DFT results

compound; symmetry; system; theory; remark; formation energy with Fermi level in mid gap [eV]
PtTeSe4; C2/m, No. 12; platinum monovacancy (VPt), at the defect's most favorable μ limit; r2SCAN+rVV10 with HSE06 band edges; further charges may be stable; 0.56
Cd4TeSe3; Pmm2, No. 25; interstitial selenium (Se_i), at the defect's most favorable μ limit; r2SCAN+rVV10 with HSE06 band edges; further charges may be stable; 1.94
lithium carbodiimide; I4/mmm, No. 139; substitutional oxygen on the nitrogen site (ON), at the defect's most favorable μ limit; r2SCAN with HSE06 band edges; -; 2.23
magnesium pyroborate; P-1, No. 2; substitutional germanium on the boron site (GeB), 2i site, fractional coordinates 0.16, 0.12, 0.83, growth regime where this defect forms most readily; r2SCAN with HSE06 band edges; further charges may be stable; 2.67
C6H6N4O3Pb; P-1, No. 2; substitutional sulfur on the oxygen site (SO), Wyckoff position 2i (0.19, 0.34, 0.51), chemical potentials set by the decomposition products; r2SCAN+rVV10 with HSE06 band edges; further charges may be stable; 1.57
Ba2BiInSe5; Cmc21; In on Bi's site, in the growth that favours it most; r2SCAN+rVV10 with HSE06 band edges; further charges may be stable; 0.27
CdGeN2; I-42d; Al on Ge's site, in equilibrium with the phases into which the crystal would decompose; r2SCAN with HSE06 band edges; further charges may be stable; 1.80
RhSr2SbO6; P21/c, No. 14; oxygen monovacancy (VO), at (0.25, 0.72, 0.46), Wyckoff 4e, for the growth condition that minimizes the defect's E_f; r2SCAN with HSE06 band edges; further charges may be stable; 2.01
MgCaGe2O6; C2/c, No. 15; germanium antisite on the magnesium site (GeMg), at the defect's most favorable μ limit; r2SCAN with HSE06 band edges; further charges may be stable; -0.25
stillwellite-type barium borophosphate; -; hydrogen interstitial (H_i), at the defect's most favorable μ limit; r2SCAN with HSE06 band edges; -; 2.01
ZnCdSe2; R3m, No. 160; zinc monovacancy (VZn), at the defect's most favorable μ limit; r2SCAN+rVV10 with HSE06 band edges; -; 1.26
TiMgCu2S4; I-42m, No. 121; titanium antisite on the magnesium site (TiMg), at the defect's most favorable μ limit; r2SCAN with HSE06 band edges; -; 1.43
BeCdS2; Pna21, No. 33; interstitial beryllium (Be_i), at the defect's most favorable μ limit; r2SCAN with HSE06 band edges; -; 2.43
4H-silicon carbide; -; substitutional Er on the C site, 2a site (0, 0, 0.19), most favorable growth conditions for the defect; r2SCAN with HSE06 band edges; further charges may be stable; 10.28
AlRhFeTi; F-43m, No. 216; aluminum monovacancy (VAl), at the defect's most favorable μ limit; r2SCAN with HSE06 band edges; further charges may be stable; 3.24
Nb3Bi7O18; P1, No. 1; oxygen monovacancy (VO), under growth conditions most conducive to the defect, on the 1a site at (0.31, 0.47, 0.93); r2SCAN with HSE06 band edges; further charges may be stable; -0.27
trigonal magnesium bismuthide; -; substitutional nitrogen on the bismuth site (NBi), at the defect's most favorable μ limit; r2SCAN+rVV10 with HSE06 band edges; -; 1.60
VK3O3S; P21/m, No. 11; oxygen antisite on the sulfur site (O_S), at the defect's most favorable μ limit; r2SCAN with HSE06 band edges; -; 0.24
3R-RhAgO2; -; rhodium antisite on the silver site (RhAg), at the defect's most favorable μ limit; r2SCAN with HSE06 band edges; further charges may be stable; 1.54
silicon diselenide; P21/c, No. 14; silicon monovacancy (VSi), at (0.36, 0.2, 0.36), Wyckoff 4e, for the growth condition that minimizes the defect's E_f; r2SCAN+rVV10 with HSE06 band edges; further charges may be stable; 1.89
TbKS2; R-3m, No. 166; potassium monovacancy (VK), at the defect's most favorable μ limit; r2SCAN+rVV10 with HSE06 band edges; further charges may be stable; 0.23
In3AgP2Se2; P-4m2, No. 115; selenium antisite on the phosphorus site (SeP), at the defect's most favorable μ limit; r2SCAN+rVV10 with HSE06 band edges; -; 0.03
BiYSe3; P21/m, No. 11; selenium antisite on the bismuth site (SeBi), at the defect's most favorable μ limit; r2SCAN+rVV10 with HSE06 band edges; -; 1.64
ZnLa2BaS5; I4/mcm, No. 140; barium monovacancy (VBa), at the defect's most favorable μ limit; r2SCAN with HSE06 band edges; further charges may be stable; 1.40